r2SCAN run on TaRhSi (tantalum rhodium silicide) (space group P2_1/m) finished: cell volume V = 261.7 Å³, number of atoms in the cell = 18
PBE run on SbMoN (space group P4/nmm) finished: cell volume V (Z = 2) = 107.5 Å³, volume per atom = 17.91 Å³
r2SCAN run on ZnGe4AsF (space group Pmma) finished: cell volume V (Z = 2) = 292.0 Å³, volume per atom = 20.86 Å³
r²SCAN+rVV10 run on LaNbSe4 (lanthanum niobium selenide) (space group P-1) finished: cell volume V = 1706 Å³, number of atoms in the cell = 72, volume per atom = 23.70 Å³
PET-MAD-S 1.6+D3(BJ) (machine-learned potential) run on TiSnS4 (titanium tin sulfide) (space group P-3m1) finished: cell volume V = 126.4 Å³, number of formula units Z = 1
r²SCAN+U run on Fe3V2P6O24Te (space group P1) finished: cell volume V = 436.7 Å³, number of formula units Z = 1
r²SCAN+D4 run on H3PO4 (space group Cm) finished: cell volume V = 139.5 Å³, number of atoms in the cell = 16
LAK run on Na3Si17 (space group Fd-3m) finished: cell volume V (Z = 8) = 3202 Å³
r2SCAN run on Ce3Al4Si6 (cerium aluminum silicide) (space group P-3m1) finished: cell volume V (Z = 1) = 272.9 Å³, volume per atom = 20.99 Å³
RPBE run on cubic perovskite BaIrO3 finished: cell volume V = 69.14 Å³, number of formula units Z = 1
r2SCAN run on V4Fe7RhSi4 (vanadium iron rhodium silicide) (space group P-43m) (remark: doubtful) finished: cell volume V (Z = 1) = 181.0 Å³
r²SCAN+rVV10 run on NH4HCO2 (space group Pc) finished: cell volume V = 150.3 Å³, number of atoms in the cell = 18
PBEsol run on TiNb2Mo4Al intermetallic (space group C2/m) finished: cell volume V = 251.7 Å³, number of formula units Z = 2
r²SCAN+rVV10 run on TlAg2AsS4 (space group I222) finished: cell volume V (16 atoms) = 368.6 Å³, volume per atom = 23.04 Å³
PBEsol run on CoPt2Cu5 intermetallic (space group I4/mmm) finished: cell volume V (Z = 2) = 195.0 Å³
N12 run on InAlAsSb (space group Pmmn) finished: cell volume V = 172.9 Å³, number of formula units Z = 2, volume per atom = 21.61 Å³
PBEsol run on Ba2LiAlO4 (barium lithium aluminum oxide) (space group P4/mmm) finished: cell volume V (8 atoms) = 118.1 Å³
r²SCAN+U run on Ba2CoUO6 (barium cobalt uranium oxide) (space group Fm-3m) finished: cell volume V = 591.6 Å³, number of formula units Z = 4
r2SCAN run on CsCl-type MgPd (space group Pm-3m) finished: cell volume V = 31.39 Å³, number of formula units Z = 1
r²SCAN+rVV10 run on TaC2O6 (space group P-3) finished: cell volume V (54 atoms) = 952.6 Å³, volume per atom = 17.64 Å³
PBEsol run on SrH2SnO2BrCl (space group Cm) finished: cell volume V (16 atoms) = 281.7 Å³
MACE-MPA-0 (machine-learned potential) run on BaSr2TeS2 (space group Cc) finished: cell volume V (24 atoms) = 800.7 Å³
PBEsol run on ReO3 (rhenium oxide) (space group P6_322) finished: cell volume V = 90.45 Å³, number of atoms in the cell = 8
PBEsol run on Au3Pd2In intermetallic (space group P-6m2) finished: cell volume V = 100.5 Å³, number of atoms in the cell = 6, volume per atom = 16.76 Å³
PBEsol run on RbSc2TlSe4 (rubidium scandium thallium selenide) (space group P-6m2) finished: cell volume V = 206.2 Å³, number of atoms in the cell = 8
PET-OMAD-S (machine-learned potential) run on TiC (titanium carbide) (space group P6_3mc) finished: cell volume V = 93.25 Å³, number of formula units Z = 4, volume per atom = 11.66 Å³
WC run on NbTiSi2 (niobium titanium silicide) (space group Cmmm) finished: cell volume V = 119.9 Å³, number of formula units Z = 2
r2SCAN run on LuTc2GeC (space group Cmcm) finished: cell volume V = 302.2 Å³, number of formula units Z = 4
HSE06 run on ordered BeSe0.375S0.625 (space group P-4) finished: cell volume V = 244.5 Å³, number of atoms in the cell = 16
r2SCAN run on Ru4Ga3Al intermetallic (space group Pmmm) finished: cell volume V = 107.4 Å³, number of formula units Z = 1
r2SCAN run on cubic CsCdCl3 (space group Pm-3m) finished: cell volume V (Z = 1) = 144.8 Å³, volume per atom = 28.95 Å³
r²SCAN+rVV10 run on YBiSe2 (space group R-3m) finished: cell volume V (hexagonal axes) = 369.0 Å³, number of formula units Z = 3